First-principles data

r²SCAN predicts that Na6MnCl8 (Fm-3m) has a unit cell volume of 1369 Å³ and a number of atoms in the cell of 60.
r²SCAN predicts that inverse Heusler TiFe$_{2}$Co has a unit cell volume (Z = 4) of 196.3 Å³.
r²SCAN predicts that Ca$_{5}$Cu$_{2}$Cd (I4/mcm) has a unit cell volume (32 atoms) of 917.4 Å³ and a volume per atom of 28.67 Å³.
PBE predicts that CsCaBr$_{2}$Cl (Pnma) has a unit cell volume (20 atoms) of 728.4 Å³.
r²SCAN+rVV10 gives Sr2Pd2Sb3 (Cmcm) a unit cell volume of 715.1 Å³, a number of atoms in the cell of 28 and a volume per atom of 25.54 Å³.
PBE gives VRe$_{2}$ (I4/mmm) a unit cell volume of 85.98 Å³ and a number of formula units Z of 2.
HSE06 predicts that tetragonal zinc phosphide has a unit cell volume of 748.0 Å³ and a number of atoms in the cell of 40.
PBEsol gives BaPO3 (I4/mmm) a unit cell volume of 260.4 Å³, a number of formula units Z of 4 and a volume per atom of 13.02 Å³.
r²SCAN+rVV10 predicts that C$_{4}$H$_{12}$GaNO (P2$_{1}$/c) has a unit cell volume (Z = 4) of 652.8 Å³.
PBEsol predicts that Au2ScInS4 (P2221) has a unit cell volume of 365.2 Å³ and a number of formula units Z of 2.
PBEsol predicts that lithium scandium tetrafluoride (R$\bar{3}$m) has a unit cell volume (hexagonal axes) of 198.7 Å³ and a number of formula units Z of 3.
PBE gives AlGa$_{2}$BN$_{4}$ (Amm2) a unit cell volume of 162.5 Å³ and a number of formula units Z of 2.
MACE-MPA-0 (machine-learned potential) predicts that CsKS$_{2}$ (Imm2) (remark: doubtful: it relaxed to a cell whose proportions differ from the given one's by over 8%) has a unit cell volume (8 atoms) of 315.0 Å³.
HSE06 gives Zr$_{6}$FeBi$_{2}$ (P$\bar{6}$2m) a unit cell volume of 196.3 Å³ and a number of atoms in the cell of 9.
PET-OMat-S (machine-learned potential) predicts that Co$_{3}$Sn$_{2}$Sb (P4/mmm) has a unit cell volume (Z = 1) of 96.04 Å³.
HSE06 predicts that Y3GaO6 (Cmc21) has a unit cell volume of 527.8 Å³, a number of formula units Z of 4 and a volume per atom of 13.19 Å³.
PET-OMat-S (machine-learned potential) gives EuPd (Cmcm) a unit cell volume (8 atoms) of 203.9 Å³.
r²SCAN gives PtNi$_{3}$GeSi$_{3}$ (Pm) a unit cell volume of 104.6 Å³ and a number of atoms in the cell of 8.
r²SCAN predicts that IrGe (P2$_{1}$3) has a unit cell volume (Z = 4) of 116.4 Å³.
MACE-MPA-0 (machine-learned potential) gives Fe3Ge (Pm-3m) a unit cell volume (4 atoms) of 48.81 Å³ and a volume per atom of 12.20 Å³.
r²SCAN predicts that Na2Co3Fe3Se6 (P3) has a unit cell volume (28 atoms) of 538.2 Å³.
HSEsol predicts that wurtzite aluminum nitride has a unit cell volume of 41.00 Å³ and a number of formula units Z of 2.
rev-vdW-DF2 predicts that TaAsF (P3m1) has a unit cell volume of 49.65 Å³ and a number of formula units Z of 1.
PBE+U gives K2NiC2O6 (Fdd2) a unit cell volume of 1373 Å³, a number of formula units Z of 8 and a volume per atom of 15.60 Å³.